DFT results

Within r2SCANh, HgZn15Si8O32 (space group No. 1) is found to have a volume of the conventional unit cell of 702.2 Å³ and a number of formula units Z of 1. NiHg (space group No. 221) was studied in MACE-MPA-0 (machine-learned potential), where its volume of the conventional unit cell (Z = 1) equals 31.48 Å³. Co3Ge2As (space group No. 189) was studied in DFT (r2SCAN), where its volume of the conventional unit cell equals 81.96 Å³ and its number of formula units Z equals 1. Within r2SCAN+D3(BJ), C2H6I5SeTa (space group No. 36) is found to have a volume of the conventional unit cell (Z = 4) of 1488 Å³.